DFT results

compound, space group, case, functional, remark, result
Ni2 O6 Sb1 Sc1, R3, -, r2SCAN+U, -, mean Bader basin volume (Ni) 9.0 Å³; mean Bader basin volume (Sc) 8.4 Å³; mean Bader basin volume (Sb) 9.0 Å³; mean Bader basin volume (O) 12.2 Å³
Ag1 As1 Sr1, P2₁/m, -, r2SCAN meta-GGA, -, mean Bader basin volume (Sr) 19.0 Å³; mean Bader basin volume (Ag) 22.6 Å³; mean Bader basin volume (As) 30.0 Å³
Co1 Rh2, P3̄m1, -, r2SCAN meta-GGA, -, permittivity at 633 nm (ε1) -26; permittivity at 633 nm (ε2) 27
Bi1 Mg1 S8 Sc3 Zn1, R3m, "start: r²SCAN, carriers: holes", G0W0@r2SCAN, -, "hole mass by G0W0, in the lightest direction 0.43 mₑ; hole mass by G0W0, in the heaviest direction 2.04 mₑ; assured density-of-states mass of the holes by G0W0 4.49 mₑ; complexity factor of the holes by G0W0 11.1; assured complexity factor of the holes by G0W0 11.1"
Cl1 H1 O1 Th1, R3̄m, "2D sheet, 3 layers", MACE-MPA-0+D3(BJ) (machine-learned potential), -, cleavage energy 0.4 J/m²
Al2 Ba1 Cu1, R3m, -, r2SCAN meta-GGA, -, wavelength (dip in reflectance) 430 nm; reflectance (dip in reflectance) 43 %
Ca2 Ga1 Si1, Amm2, -, DFT (PBEsol), -, computed band gap 0.0 eV
BaPd(SO4)2, C2/m, -, r2SCAN with spin–orbit coupling, "The undoped crystal's own electrons and holes change the coefficient by 10 μV/K or more up to 10¹⁸ per cm³ at 900 K, and the second set's often at heavier doping and lower temperature too. Those values hang on the gap, and on giving electrons and holes the same relaxation time. r2SCAN usually makes a gap too narrow. HSE06 gives these bands a gap of 3.32 eV; The holes are so heavy that they may hop rather than move in bands, which the calculation assumes", undoped conductivity over relaxation time (900 K) 0.0010 ×10¹⁸ per Ω m s
I1 Li1 O3, P6₃, "+1.6% biaxial strain in the (0001) plane, other dimensions held", DFT (PBEsol), -, "energy relative to the unstrained cell 1.985 meV/atom; mean in-plane stress, positive in tension 1.922 GPa"
Ag2CdGeTeSe3, Cm, "(111) surface, ending in Se over Ge, Se and Ag and, on the other side, ending in Ag over Se and Cd", r2SCAN+rVV10, -, mean surface energy 0.41 J/m²; mean tensile surface stress averaged over directions 0.5 N/m
Cu2CdGeTe4, I-42m, "Sb on Ge's site, in the growth that favours it most", r2SCAN+rVV10 with HSE06 band edges, -, formation energy with Fermi level in mid gap 0.91 eV
Ni1 O6 Sm2 Sn1, P2₁/c, -, r2SCAN+U, -, field gradient Vzz (Ni) 0.84 ×10²¹ V/m²; field gradient's asymmetry (Ni) 0.32; quadrupole coupling size (Ni) 3.30 MHz; highest NQR line (Ni) 1.68 MHz; field gradient Vzz (Sn) -2.30 ×10²¹ V/m²; field gradient's asymmetry (Sn) 0.75
As3 Fe2 Te1, Pm, -, r2SCAN meta-GGA, -, "electrons per atom (filled shells, Te 5s) 1.8; band centre from the Fermi level (filled shells, Te 5s) -12.20 eV; electrons per atom (filled shells, Te 5p) 4.0; band centre from the Fermi level (filled shells, Te 5p) -4.21 eV"
CuGaI2Br2, P1, -, HSE06 hybrid DFT, -, computed least direct gap 3.15 eV; computed band gap with spin-orbit coupling 2.98 eV; computed least direct gap with spin-orbit coupling 2.98 eV
amorphous Si₂₉.₆La₄.₄O₆₅.₉, -, -, a learned potential, -, density 2.733 g/cm³; number density 65.701 atoms/nm³; mean coordination of the cations 4.304
Li5 O4 Tl1, P4₂/nmc, "Mg-on-Tl substitution, in the growth that favours it most", r2SCAN with HSE06 band edges, -, formation energy with Fermi level in mid gap 1.41 eV
Cl6 Ir1 K2 Li1, I4/m, -, PET-MAD-S 1.6 (machine-learned potential), -, lowest optical phonon at the zone centre (negative if imaginary) 33.95 cm⁻¹
Be1 S4 Zn3, P4̄3m, +1.6% uniaxial strain along [001], r2SCAN+D3(BJ), -, lowest optical phonon at the zone centre (negative if imaginary) 96.45 cm⁻¹; mean electronic relative permittivity 5.327; long-wavelength refractive index (mean over directions) 2.308; birefringence (extraordinary less ordinary index) 0.016
RbAlTaO3F3, I212121, -, HSE06 hybrid DFT, -, computed band gap 6.1 eV
Au2 Ge1 P2, C2/m, -, r2SCAN meta-GGA, -, reflectance (450 nm) 44 %; reflectance (550 nm) 43 %; reflectance (633 nm) 44 %; reflectance (650 nm) 44 %
Br1 Cl2 Nd1, P2₁/m, -, HSE06 hybrid DFT, 4f levels left out, computed least direct gap 4.97 eV
KBa3Ru2O9, P-3m1, "C substituting for O (5-fold site), 1 in 18", HSE06 hybrid DFT, not the ground state; doubtful: it includes the strain energy of another functional's geometry, substitution energy 4.4 eV
F6 Ru1 V1, P1̄, -, r2SCAN+U, -, density 4.47 g/cm³; energy above competing phases 11 meV/atom
Sr2BN2Cl, Pnma, electrons, HSE06 with spin–orbit coupling, -, Seebeck coefficient at 600 K (doping 1e+18 per cm³) -472 μV/K; Seebeck coefficient at 600 K (doping 1e+19 per cm³) -277 μV/K; Seebeck coefficient at 600 K (doping 1e+20 per cm³) -110 μV/K